Simulation summary

Within PBEsol, NaTe2O6 in C2/m is found to have a net spin moment of 0.0 μB/atom. orthorhombic Sn2HfTiO6 in No. 38 (+2.4% [001] uniaxial strain, lateral dimensions fixed) was studied in PBEsol, where its calculated minimum direct band gap equals 1.978 eV. Within PBEsol, cubic SrMgRhH6 in No. 216 is found to have a logarithmic average phonon frequency ω_log of 15.1 meV, an intrinsic London penetration depth of 119 nm, an intrinsic coherence length ξ0 of 2 nm, a relative spread of the superconducting gap Δk across the Fermi surface of 10 % and an electron–phonon coupling constant times mean square phonon energy of 7628 meV². monoclinic Ca2N2(CN2) in No. 12 was studied in r²SCAN, where its calculated bandgap energy equals 0.0 eV. Within r2SCAN, of the electrons alone, BiTeI in P3m1 is found to have an optical anisotropy Δn of 0.767 and an optical refractive index of 3.235. CsCl-type RhAl was studied in r²SCAN, where its atomic volume equals 13 Å3/atom. Within r2SCAN+rVV10, tetragonal Nd2SbTe in No. 123 is found to have a calculated density of 6.96 g/cm³, an E_hull (compound itself excluded from the hull) of 7 meV per atom and a density of states at the Fermi level of 0.36 per eV per atom. trigonal Li2NiH6 in No. 164 was studied in r²SCAN, where its calculated density equals 1.59 g/cm³ and its cohesive energy per atom equals 2.64 eV atom⁻¹.